First-principles data

With r2SCAN, we obtain for tetragonal ordered MgSe$_{0.2}$S$_{0.8}$ in I4/mmm (temp. 300 K) a median MFP of heat-carrying phonons of 37 nm, a median phonon group velocity (heat-carrying modes) of 3.7 km/s and a median relaxation time τ of the heat carriers of 10 ps.

With r2SCAN, we obtain for a (103)-oriented surface of tetragonal Sr$_{2}$Cu$_{3}$O$_{4}$Cl$_{2}$ in I4/mmm (Cu-terminated, with O$_{2}$Cl beneath, from the bulk band edges) a surface ionization potential of 3.8 eV.

Calculations on trigonal RhSeF in P3m1 with r²SCAN+rVV10 and r²SCAN yield a maximum e$_{33}$ over all directions of 0.44 C m⁻², a longitudinal d$_{max}$ of 6.2 pC/N, a max. piezo charge constant d (shear mode) of 4.3 pC/N, a magnitude of d$_{h}$ of 9.9 pC/N, a longitudinal piezoelectric g constant maximised over direction of 105 mV m/N and a largest squared thickness coupling factor of 6.5 %.

With r²SCAN with HSE06 band edges, we obtain for an oxygen dopant on a nitrogen site in monoclinic Li$_{3}$BN$_{2}$ in P2$_{1}$/c (crystallographic site 4e, x/a = 0.49, y/b = 0.2, z/c = 0.13) a (+1/0) charge transition level above the VBM of 3.36 eV, a (+1/0) charge transition level below the CBM of 1.34 eV, a (0/-1) charge transition level above the VBM of 3.68 eV and a (0/-1) charge transition level below the CBM of 1.02 eV.

With PBEsol, we obtain for CsTlI2 in R3m a highest Γ-point phonon frequency of the simulation cell of 69.86 cm-1.

Calculations on electrons in Ag2HgGeTe3S in Cm with r²SCAN + SOC (remark: The undoped crystal's own electrons and holes change the coefficient by 10 μV/K or more up to 10¹⁸ per cm³ at 600 K and up to 10¹⁹ at 900 K, and the second set's often at heavier doping and lower temperature too. Those values hang on the gap, and on giving electrons and holes the same relaxation time. r2SCAN usually makes a gap too narrow. HSE06 gives these bands a gap of 0.62 eV) yield a peak thermoelectric power factor per relaxation time at 300 K for a thermopower magnitude of 100 μV/K or more of 5.0 ×10¹⁰ W/(m K² s).

Calculations on tetragonal ordered Hf$_{0.5}$Ti$_{0.5}$SiO$_{4}$ in I-4m2 with PBEsol yield a lattice thermal conductivity at 300 K, averaged over x, y and z of 10.40 W/(m K), a lattice thermal conductivity perpendicular to the c axis at 300 K of 10.62 W/(m K), a c-axis lattice thermal conductivity at 300 K of 9.970 W/(m K) and a lattice thermal conductivity (κ$_{xx}$ + κ$_{yy}$ + κ$_{zz}$)/3 at 300 K with one isotope per element of 10.45 W/(m K).

With HSE06, we obtain for orthorhombic Fr$_{5}$NbO$_{4}$F$_{2}$ in Amm2 a calculated energy band gap of 4.5 eV.

With r2SCAN, we obtain for a germanium dopant on an antimony site (site 3 of 3) in orthorhombic ordered Ga$_{0.8}$Al$_{0.2}$Sb in F222 (1 out of 15) a substitutional energy of 0.3 eV.

With r2SCAN, we obtain for rhombohedral AgCu$_{3}$Cr$_{8}$Se$_{16}$ in R3m an Ag 4d PDOS per atom integrated over occupied states of 9.7, a barycentre of the filled part of the Ag 4d band referenced to the Fermi energy of -4.01 eV, a Cu 3d PDOS per atom integrated over occupied states of 9.6, a barycentre of the filled part of the Cu 3d band referenced to the Fermi energy of -2.20 eV, a Cr 3d PDOS per atom integrated over occupied states of 4.8 and a barycentre of the filled part of the Cr 3d band referenced to the Fermi energy of -2.08 eV.

With SevenNet-0 (machine-learned potential), we obtain for orthorhombic Hf$_{3}$VO$_{8}$ in Immm (remark: doubtful: the cell and its end members may not have kept one structure) a ΔE$_{mix}$ vs. P42/mnm VO$_{2}$ and P42/mnm HfO$_{2}$ of 21.24 meV atom⁻¹.

With r²SCAN+U, we obtain for triclinic Ca$_{4}$Mn$_{3}$SbO$_{12}$ in P-1 a total spin moment M$_{spin}$ with spin–orbit coupling (SOC) of 10.00 μB per formula unit.